Y2Ni2O7 (space group Fd-3m) | r2SCAN+U | yttrium phonon band centre: 186 cm-1 | nickel phonon band centre: 334 cm-1 | oxygen phonon band centre: 465 cm-1
Ca2Ta2O7 (calcium pyrotantalate) (space group No. 12) | r2SCAN meta-GGA | calcium phonon band centre: 235 cm-1 | tantalum phonon band centre: 188 cm-1 | oxygen phonon band centre: 439 cm-1